We ran MACE-MPA-0 (machine-learned potential) on rhombohedral AgCoAs4 (space group R-3m) and found that its conventional cell volume (hexagonal axes) is 337.1 Å³, its number of atoms in the cell is 18 and its volume per atom is 18.73 Å³.